Computed values

At the r2SCAN level, the (11-1) surface of monoclinic FeNbO4 [P2/c] shows a surface energy σ of 0.9 J/m2. At the HSE06 level, Cu2Ta4O11 [C2/c, #15] shows a calculated E_g^dir of 2.77 eV. According to MACE-MPA-0 (machine-learned potential), neutral Hf_{Ti} (site 1 of 4) in HfTi4NbN6 [P3m1, #156] (48-atom cell, from the pure elements) has an energy of formation of 0.0 eV. According to SevenNet-l3i5 (machine-learned potential), BaPbIrGe2 [I4mm, #107] has an average volume per atom of 25 Å³/atom. At the r2SCAN + spin-orbit coupling level, mobile electrons in Hg2CdSe2S [Cmc21, #36] (remark: The undoped crystal's own electrons and holes change the coefficient by 10 μV/K or more up to 10¹⁸ per cm³ at 600 K and up to 10¹⁹ at 900 K, and the second set's often at heavier doping and lower temperature too. Those values hang on the gap, and on giving electrons and holes the same relaxation time. r2SCAN usually makes a gap too narrow. HSE06 gives these bands a gap of 0.54 eV) shows a Seebeck coefficient S at room temperature and doping concentration 1e+18 cm⁻³ of -90 μV K⁻¹ and a Seebeck coefficient S at room temperature and doping concentration 1e+19 cm⁻³ of -41 μV K⁻¹. According to r2SCAN, Ca5MgIn4 [P4/mmm, #123] has a maximum ρλ over the transport axes of 19.8 ×10⁻¹⁶ Ω m². According to r2SCAN, Cu2MnAl Heusler alloy [Fm-3m, #225] has a lightness (L*) of 75, an a* of 17, a colour coordinate b* of 25 and a CIE 1976 a,b chroma of 30. At the PBEsol level, Al2AuZn3 [R-3m, #166] shows a min. optical phonon freq. at Γ (imag. as negative) of -60.81 1/cm. According to GFN1-xTB (tight binding), BP [P63/mmc, #194] (+1.5% biaxial strain in the (0001) plane, other dimensions held) has an E(ε) − E(0) of 12.10 meV/atom and an average in-plane normal stress (+ tensile, − compressive) of 7.286 GPa. According to EAM (force field), W4Ta3Mo9 [Pm-3m, #221] has an average volume per atom of 16 Å³/atom. According to r2SCAN, SrAlF6 [R-3m, #166] has a number of electrons in occupied 3p states per Al atom of 0.4, a DOS-weighted average of E − E_F over occupied Al 3p states of -3.04 eV, a number of electrons in occupied 2p states per F atom of 5.6 and a DOS-weighted average of E − E_F over occupied F 2p states of -1.81 eV. At the HSE06 level, the (010) surface of AgCdGaTe3 [Cm] (ending in AgCdGaTe3 over AgCdGaTe3, from the bulk band edges) shows a surface ionization potential (IP) of 5.2 eV. According to r2SCAN + spin-orbit coupling, holes in PrCuO2 [R-3m, #166] has a highest power factor normalised by the relaxation time at room temperature of 32 ×10¹⁰ W/(m K² s), a highest power factor normalised by the relaxation time at 600 K of 56 ×10¹⁰ W/(m K² s) and a highest power factor normalised by the relaxation time at 900 K of 62 ×10¹⁰ W/(m K² s). According to r2SCAN, Sc2MgRu [P4/mmm] has a NN Sc–Ru separation of 2.75 Å and a minimum Mg–Mg interatomic distance of 3.24 Å. At the r2SCAN+U level, NbVO4 [C2221, #20] (remark: elastically unstable) shows a C11 of 291 GPa, a C12 of 177 GPa, a C13 of 121 GPa, a C22 of 278 GPa, a C23 of 117 GPa and a C33 of 189 GPa. According to r2SCAN+D4, C15H7Cl2N4O2 [P21/c] (at 1 GPa) has a CBM effective mass of 0.85 m₀. According to r2SCAN, BaAg2CuV2O8 [P-1] has an average volume per atom of 14 Å³/atom. At the r2SCAN+rVV10 level, La3GeTe2 [Immm, #71] shows a DOS at E_F with SOC of 0.36 per eV per atom. According to r2SCAN, ZnGeTeO6 [P42nm, #102] has a ρ of 6.42 g/cm³, a decomposition energy ΔE_d (compound minus competing phases) of 9 meV/atom and a cohesive energy per atom of 4.16 eV/atom. According to HISS, the (110) surface of Mo2IrCo [P4/mmm] (7.6 Å film) has a work function φ of 4.6 eV. At the r2SCAN + spin-orbit coupling level, mobile electrons in Ba5Sb2OSe [P4/mmm, #123] (remark: The undoped crystal's own electrons and holes change the coefficient by 10 μV/K or more up to 10¹⁸ per cm³ at 900 K, and the second set's often at heavier doping and lower temperature too. Those values hang on the gap, and on giving electrons and holes the same relaxation time. r2SCAN usually makes a gap too narrow) shows a (PF/τ)_max (300 K, abs(S) ≥ 100 μV/K) of 2.6 ×10¹⁰ W/(m K² s) and a (PF/τ)_max (600 K, abs(S) ≥ 100 μV/K) of 7.3 ×10¹⁰ W/(m K² s). According to r2SCAN with HSE06 band edges, Mg_{Al} in AlAs (remark: further charges may be stable) has a (0/-1) charge transition level above the VBM of 0.31 eV and a (0/-1) charge transition level below the CBM of 1.79 eV. According to r2SCAN, BeMg3SeTe2S [Cm, #8] has a ρ of 3.545 g/cm³, an average nearest-neighbor distance of 2.461 Å, a lattice parameter a of 15.58 Å, a unit-cell edge length b of 4.197 Å, a c of 7.252 Å and an angle between the a and c axes of the conventional cell of 117.7 degrees. At the r2SCAN+U level, Mg2VO3 [P-3m1, #164] (remark: without scattering by spins) shows a κ_L along a at room temperature (BTE, r2SCAN+U) of 31.04 W m-1 K-1, a lattice thermal conductivity along the b axis at room temperature (BTE, r2SCAN+U) of 31.04 W m-1 K-1, a lattice thermal conductivity along the c axis at room temperature (BTE, r2SCAN+U) of 22.47 W m-1 K-1, a largest principal value of the r2SCAN+U BTE lattice thermal conductivity tensor at room temperature of 31.04 W m-1 K-1 and a r2SCAN+U BTE mean phonon thermal conductivity at room temperature neglecting phonon-isotope scattering of 30.22 W m-1 K-1.